formula, theory, remark, result
P63/mmc WB2(0001) on Pm-3m MgAu(111), r2SCAN+rVV10, -, work of separation 3.03 J/m²; shortest distance across 2.69 Å; contact potential 0.54 eV
P63/mmc Zr(0001) on P-3m1 Tm2O2S(0001), r2SCAN+rVV10, this method failed a lab check: work of separation, work of separation 1.44 J/m²
La2GeI2(0001) covered by MgSe(100), r2SCAN+rVV10, -, work of separation 0.246 J/m²; shortest distance across 3.56 Å; interface dipole 0.147 eV
In4Te3(010) covered by KSmS2(10-14), r2SCAN+rVV10, -, work of separation 0.28 J/m²; shortest distance across 2.84 Å; interface dipole -1.06 eV